[rMS-RPBEl] TaZnGaMg [I-4m2]: unit cell volume (8 atoms) = 132.3 Å³